{"formula": "ordered Cd0.2Zn0.8Se", "sg": "I-4m2, #119", "case": "Zn vacancy, Wyckoff position 4e at (0, 0, 0.39)", "xc": "r²SCAN with HSE06 band edges", "remark": "further charges may be stable", "(-/2-) defect level above the top of the valence band [eV]": 0.93, "(-/2-) defect level below the bottom of the conduction band [eV]": 1.18}
{"formula": "WMoS4", "sg": "P-6m2", "case": "interstitial H", "xc": "DD-RSH-CAM", "(+/0) defect level above the top of the valence band [eV]": 1.00, "(+/0) defect level below the bottom of the conduction band [eV]": 0.42, "(0/-) defect level above the top of the valence band [eV]": 1.26, "(0/-) defect level below the bottom of the conduction band [eV]": 0.17}
{"formula": "O4PdTi", "sg": "I41md, #109", "case": "O vacancy, Wyckoff site 8b, x = 0, y = 0.3, z = 0.5", "xc": "HSE06 hybrid DFT", "remark": "further charges may be stable", "(+/0) defect level above the top of the valence band [eV]": 1.40, "(+/0) defect level below the bottom of the conduction band [eV]": 0.76}
{"formula": "Ba2GaTe5Y", "sg": "Cmc21, #36", "case": "substitutional Fe impurity at the Ga site", "xc": "HSE06 hybrid DFT", "(0/-) defect level above the top of the valence band [eV]": 0.44, "(0/-) defect level below the bottom of the conduction band [eV]": 0.64}
{"formula": "BCuSSe", "sg": "Cc, #9", "case": "Se antisite on the B site", "xc": "r²SCAN with HSE06 band edges", "(-/2-) defect level above the top of the valence band [eV]": 1.92, "(-/2-) defect level below the bottom of the conduction band [eV]": 0.46}
{"formula": "OSn", "sg": "Pmn21, #31", "case": "substitutional In impurity at the Sn site", "xc": "r²SCAN+rVV10 with HSE06 band edges", "remark": "further charges may be stable", "(0/-) defect level above the top of the valence band [eV]": 0.92, "(0/-) defect level below the bottom of the conduction band [eV]": 1.16}
{"formula": "LiAlSi2O6", "sg": "C2/c", "case": "Li vacancy", "xc": "r²SCAN with HSE06 band edges", "remark": "further charges may be stable", "(0/-) defect level above the top of the valence band [eV]": 1.74, "(0/-) defect level below the bottom of the conduction band [eV]": 5.81}
{"formula": "amorphous HfO2", "case": "Se on O's site, mean over sites", "xc": "HSE06 hybrid DFT", "remark": "this method failed its lab check; a learned potential made the glass", "(2+/0) defect level above the top of the valence band [eV]": 2.49, "(2+/0) defect level below the bottom of the conduction band [eV]": 3.12}
{"formula": "sillenite-type Bi12O20Ti", "case": "substitutional Sn impurity at the Bi site", "xc": "r²SCAN with HSE06 band edges", "(+/-) defect level above the top of the valence band [eV]": 2.09, "(+/-) defect level below the bottom of the conduction band [eV]": 1.44}
{"formula": "B2MgO5Sr", "sg": "P21/c, #14", "case": "Mg antisite on the Sr site", "xc": "r²SCAN with HSE06 band edges", "(+/0) defect level above the top of the valence band [eV]": 1.63, "(+/0) defect level below the bottom of the conduction band [eV]": 4.99, "(0/2-) defect level above the top of the valence band [eV]": 5.78, "(0/2-) defect level below the bottom of the conduction band [eV]": 0.84}
{"formula": "Ba3O7Ti2", "sg": "Fmm2, #42", "case": "substitutional Nb impurity at the Ti site", "xc": "DD-RSH-CAM", "remark": "further charges may be stable", "(+/0) defect level above the top of the valence band [eV]": 4.21}
{"formula": "A-type La2O3", "case": "substitutional Al impurity at the La site neighboring an O self-interstitial", "xc": "HSE06 hybrid DFT", "remark": "the host may rearrange around Al_La–O_i(+2)", "(2+/+) defect level above the top of the valence band [eV]": 1.08, "(2+/+) defect level below the bottom of the conduction band [eV]": 4.22}